First-principles data

Q: What does DFT (LDA) give for RaAuOF (P4/nmm)?
A: The lowest zone-center optical phonon frequency (negative if imaginary) is -215.4 cm^-1.

Task: estimate the hybrid DFT (HSE06) result for Fe2PtB2 (P4/mbm).
Answer: net spin moment 1.17 μ_B/atom

Task: estimate the r²SCAN+D3(BJ) result for WNbSSe3 (C2/m).
Answer: mass density 7.312 g/cm³, average distance from each atom to its closest neighbor 2.489 Å, unit cell dimension a 26.11 Å, unit-cell parameter b 3.347 Å, length of lattice vector c 5.804 Å and conventional unit-cell parameter β 102.2 degrees

Q: What does r²SCAN+rVV10 give for TiNbTe4 (P2/m)?
A: The Drude plasma energy ħΩ_p is 3.29 eV, the root mean square (RMS) electron velocity on the Fermi surface is 4.37 ×10⁵ m/s, the ρλ is 20.8 ×10⁻¹⁶ Ω m², the lowest Drude plasma frequency is 1.68 eV, the largest principal value of ωp is 4.05 eV and the resistivity–mean free path product along the best axis is 14.5 ×10⁻¹⁶ Ω m².